Calculated properties

[r²SCAN] BaNd2Sc2O7 [P42/mnm] (remark: 4f levels left out): hull distance = 0.0 meV per atom, theoretical density = 6.08 g/cm3